Calculated properties

SrYF5 (space group C2/c)
functional: r²SCAN+U ΔSCF, scaled to measurement
predicted lowest Ce³⁺ 4f → 5d excitation energy: 3.87 eV